{"formula": "Ti4GaSiC2", "sg": "P-6m2", "xc": "LDA", "volume of the unit cell [Å³]": 101.5, "number of atoms in the cell": 8}
{"formula": "Y5SiS4", "sg": "I4/m", "xc": "r²SCAN", "cell volume (20 atoms) [Å³]": 439.6, "volume per atom [Å³]": 21.98}
{"formula": "Ru2NiPdP2", "sg": "P-4m2", "xc": "LDA", "unit-cell volume (6 atoms) [Å³]": 79.16, "volume per atom [Å³]": 13.19}
{"formula": "CdGeN2", "sg": "R-3m", "xc": "PET-OMat-S (machine-learned potential)", "cell volume (hexagonal axes) [Å³]": 202.9, "number of atoms in the cell": 12, "volume per atom [Å³]": 16.91}
{"formula": "IrSeBr", "sg": "R-3", "xc": "r2SCAN+rVV10", "unit-cell volume (hexagonal axes, Z = 18) [Å³]": 1177}
{"formula": "Sr3Ni2O5", "sg": "Immm", "xc": "r2SCAN+U", "cell volume V (20 atoms) [Å³]": 271.2}
{"formula": "Hf2SnS6", "sg": "P-31m", "xc": "PET-OMat-S+D3(BJ) (machine-learned potential)", "volume of the conventional unit cell (9 atoms) [Å³]": 198.2}
{"formula": "YAsO3", "sg": "R3m", "xc": "r²SCAN", "volume of the conventional unit cell (hexagonal axes, Z = 3) [Å³]": 260.7}
{"formula": "KLiTlTaSe4", "sg": "I222", "xc": "HSE06", "volume of the conventional unit cell [Å³]": 457.4, "number of formula units Z": 2}
{"formula": "LaCuPb", "sg": "P6_3mc", "xc": "r²SCAN", "volume of the unit cell [Å³]": 152.8, "number of atoms in the cell": 6}
{"formula": "MnFe3", "sg": "Pm-3m", "xc": "PET-OMat-S (machine-learned potential)", "conventional cell volume [Å³]": 44.24, "number of atoms in the cell": 4}
{"formula": "LaYO3", "sg": "P2_1/m", "xc": "PBEsol", "cell volume V [Å³]": 182.4, "number of atoms in the cell": 10}